Formula & Space group & Method & Remark & Highest zone-center phonon [cm⁻¹] \\
\hline
tetragonal Hf$_{4}$RhIn & P4/mmm & HSE06 & without LO-TO splitting & 174 \\
orthorhombic LaWO$_{4}$ & Cmmm & PBEsol & without LO-TO splitting & 784 \\
cubic Cs$_{2}$RbAsF$_{6}$ & Fm-3m & PBEsol & without LO-TO splitting & 473 \\
cubic IrCuAl$_{2}$ & Fm-3m & PBEsol & without LO-TO splitting & 321 \\